Formula, Space group, Functional, Result
Ni₆Pd₂Fe, "C2/m, No. 12", MS-PBEl, electronic density of states near the Fermi level (within about 0.2 eV) 0.749 states/eV per atom; spin polarization ratio near the Fermi energy -63.49 %; maximum spin magnetic moment on a single atom 3.162 μB
AuLaSi, "I4̄m2, No. 119", DFT-HSE06, electronic density of states near the Fermi level (within about 0.2 eV) 0.454 states/eV per atom